First-principles data

- V<sub>15</sub>GeP<sub>64</sub> [C2]: DFT-r2SCAN (remark: the magnetic order is undecided) total spin moment 1.02 μB/formula unit
- MnTl<sub>2</sub>Br<sub>2</sub>Cl<sub>4</sub> [I4/mmm]: DFT-HSE06 (remark: another spin order may be lower) net moment 3.00 μB/formula unit